Q: What does r2SCAN + SOC give for RaCa$_2$As$_2$ in P$\bar{3}$m1, No. 164?
A: The valence-band spin-splitting energy is 0.00 meV, the valence-band spin-splitting strength α$_v$ is 0.00 eV Å, the spin-orbit-induced spin splitting in the conduction band is 0.00 meV and the conduction-band spin-splitting constant α is 0.00 eV Å.

Q: What does r2SCAN give for the (105) face of HoRh$_2$Si$_2$ in I4/mmm, No. 139?
A: The WF is 4.0 eV.